Calculated properties

At the r²SCAN+rVV10 level, 1T-HfS2 (space group P-3m1) (at 300 K) shows a median speed (heat carriers along the worst direction) of 1.4 km/s and a median lifetime (heat carriers along the worst direction) of 82 ps.
At the r²SCAN level, Al₂K₂O₇Sb₂ (space group P-3m1, no. 164) (T/K = 300) shows a median speed (heat carriers) of 3.1 km/s.
According to r²SCAN+U, MnO₇P₂ (space group P-1, no. 2) (T/K = 300) has a median speed (heat carriers along the best direction) of 3.0 km/s and a median lifetime (heat carriers along the best direction) of 7.4 ps.
According to r²SCAN+rVV10, As₂OS₂ (space group P1, no. 1) (T/K = 300) has a median speed (heat carriers along the best direction) of 1.5 km/s and a median lifetime (heat carriers along the best direction) of 7.7 ps.
At the r²SCAN level, As₂O₆Tl (space group P-31m, no. 162) (T/K = 300) shows a median speed (heat carriers along the worst direction) of 1.8 km/s and a median lifetime (heat carriers along the worst direction) of 25 ps.
According to r²SCAN, CsNpO₈P₂ (space group P-3, no. 147) (T/K = 300) has a median speed (heat carriers along the worst direction) of 1.1 km/s and a median lifetime (heat carriers along the worst direction) of 9.8 ps.
At the r²SCAN level, B₂ClO₄Pr (space group P-1, no. 2) (T/K = 600) shows a median speed (heat carriers along the worst direction) of 2.3 km/s and a median lifetime (heat carriers along the worst direction) of 2.6 ps.
At the r²SCAN level, CF-type calcium monoaluminate (T/K = 600) shows a median speed (heat carriers along the worst direction) of 4.3 km/s and a median lifetime (heat carriers along the worst direction) of 2.3 ps.